Simulation summary

Task: estimate the SCAN+rVV10 result for PtTeCl2 (space group P21/m, no. 11) (remark: doubtful: it includes the strain energy of another functional's geometry).
Answer: formation energy -0.7 eV/atom

Q: What does r2SCAN meta-GGA give for La(OH)2I (space group P21/m, no. 11)?
A: The formation energy is -2.1 eV/atom.